Computed values

r²SCAN+rVV10 run on Ba4SrLa3Te8 (space group R-3m) finished: energy above hull = 28 meV/atom, cohesive energy = 4.70 eV/atom, states at Fermi level = 0.43 per eV per atom, unenhanced Sommerfeld coefficient = 16.2 mJ/(mol K²), density = 5.65 g/cm³, formation energy with spin-orbit coupling = -1.969 eV/atom